Task: estimate the HSE06 + spin-orbit coupling result for InCdSbSe [R3m].
Answer: undoped Seebeck coefficient with scattering by density of states (300 K) -314 μV/K, undoped Seebeck coefficient with scattering by density of states (600 K) -176 μV/K and undoped Seebeck coefficient with scattering by density of states (900 K) -132 μV/K

Q: What does r2SCAN + spin-orbit coupling give for Ag2Al2Te3Se [C2]?
A: The undoped Seebeck coefficient with scattering by density of states (900 K) is -859 μV/K.

Task: estimate the r2SCAN + spin-orbit coupling result for ZnCaSrSbP [Cmc2<sub>1</sub>] (remark: The undoped crystal's own electrons and holes change the coefficient by 10 μV/K or more up to 10¹⁸ per cm³ at 600 K and up to 10¹⁹ at 900 K, and the second set's often at heavier doping and lower temperature too. Those values hang on the gap, and on giving electrons and holes the same relaxation time. r2SCAN usually makes a gap too narrow. HSE06 gives these bands a gap of 0.61 eV).
Answer: undoped Seebeck coefficient with scattering by density of states (300 K) 541 μV/K, undoped Seebeck coefficient with scattering by density of states (600 K) 291 μV/K and undoped Seebeck coefficient with scattering by density of states (900 K) 201 μV/K

Q: What does HSE06 + spin-orbit coupling give for rock-salt ScAs [Fm-3m]?
A: The undoped Seebeck coefficient with scattering by density of states (300 K) is -2 μV/K, the undoped Seebeck coefficient with scattering by density of states (600 K) is -3 μV/K and the undoped Seebeck coefficient with scattering by density of states (900 K) is -4 μV/K.

Task: estimate the r2SCAN + spin-orbit coupling result for Y6NiBr10 [P-1] (remark: The undoped crystal's own electrons and holes change the coefficient by 10 μV/K or more up to 10¹⁹ per cm³ at 600 K and up to 10²⁰ at 900 K, and the second set's often at heavier doping and lower temperature too. Those values, of which some even have their sign reversed, hang on the gap, and on giving electrons and holes the same relaxation time. r2SCAN usually makes a gap too narrow. HSE06 gives these bands a gap of 0.86 eV).
Answer: undoped Seebeck coefficient with scattering by density of states (300 K) -697 μV/K, undoped Seebeck coefficient with scattering by density of states (600 K) -380 μV/K and undoped Seebeck coefficient with scattering by density of states (900 K) -289 μV/K

Task: estimate the r2SCAN + spin-orbit coupling result for zuktamrurite (iron diphosphide) (remark: The undoped crystal's own electrons and holes change the coefficient by 10 μV/K or more up to 10¹⁹ per cm³ at 600 K and up to 10²⁰ at 900 K, and the second set's often at heavier doping and lower temperature too. Those values, of which some even have their sign reversed, hang on the gap, and on giving electrons and holes the same relaxation time. r2SCAN usually makes a gap too narrow. HSE06 gives these bands a gap of 1.54 eV).
Answer: undoped Seebeck coefficient with scattering by density of states (600 K) -523 μV/K and undoped Seebeck coefficient with scattering by density of states (900 K) -371 μV/K

Task: estimate the r2SCAN + spin-orbit coupling result for InScTe<sub>3</sub> [Cmc2<sub>1</sub>] (remark: The undoped crystal's own electrons and holes change the coefficient by 10 μV/K or more up to 10¹⁸ per cm³ at 600 K and up to 10¹⁹ at 900 K, and the second set's often at heavier doping and lower temperature too. Those values hang on the gap, and on giving electrons and holes the same relaxation time. r2SCAN usually makes a gap too narrow. HSE06 gives these bands a gap of 0.86 eV).
Answer: undoped Seebeck coefficient with scattering by density of states (300 K) 730 μV/K, undoped Seebeck coefficient with scattering by density of states (600 K) 342 μV/K and undoped Seebeck coefficient with scattering by density of states (900 K) 222 μV/K

Q: What does HSE06 + spin-orbit coupling give for KMo3Se3 [P63/m]?
A: The undoped Seebeck coefficient with scattering by density of states (600 K) is -10 μV/K and the undoped Seebeck coefficient with scattering by density of states (900 K) is -5 μV/K.

Task: estimate the r2SCAN + spin-orbit coupling result for CuAuIn2Se4 [I-42m] (remark: The undoped crystal's own electrons and holes change the coefficient by 10 μV/K or more up to 10¹⁹ per cm³ at 300 K, up to 10²⁰ at 600 K and up to 10²⁰ at 900 K, and the second set's often at heavier doping and lower temperature too. Those values, of which some even have their sign reversed, hang on the gap, and on giving electrons and holes the same relaxation time. r2SCAN usually makes a gap too narrow. HSE06 gives these bands a gap of 0.22 eV).
Answer: undoped Seebeck coefficient with scattering by density of states (300 K) -87 μV/K, undoped Seebeck coefficient with scattering by density of states (600 K) -67 μV/K and undoped Seebeck coefficient with scattering by density of states (900 K) -56 μV/K

Q: What does HSE06 + spin-orbit coupling give for SnSiP3 [Pnma]?
A: The undoped Seebeck coefficient with scattering by density of states (300 K) is -9 μV/K, the undoped Seebeck coefficient with scattering by density of states (600 K) is -10 μV/K and the undoped Seebeck coefficient with scattering by density of states (900 K) is -10 μV/K.

Task: estimate the HSE06 + spin-orbit coupling result for Sr2Ca2BiSbO [I4mm].
Answer: undoped Seebeck coefficient with scattering by density of states (600 K) -400 μV/K and undoped Seebeck coefficient with scattering by density of states (900 K) -295 μV/K

Task: estimate the r2SCAN + spin-orbit coupling result for SrZnSi [P63/mmc] (remark: The undoped crystal's own electrons and holes change the coefficient by 10 μV/K or more up to 10²⁰ per cm³ at 300 K, up to 10²⁰ at 600 K and up to 10²¹ at 900 K, and the second set's often at heavier doping and lower temperature too. Those values, of which some even have their sign reversed, hang on the overlap, and on giving electrons and holes the same relaxation time. r2SCAN can close a real gap. HSE06 gives these bands no gap).
Answer: undoped Seebeck coefficient with scattering by density of states (300 K) 16 μV/K, undoped Seebeck coefficient with scattering by density of states (600 K) 42 μV/K and undoped Seebeck coefficient with scattering by density of states (900 K) 48 μV/K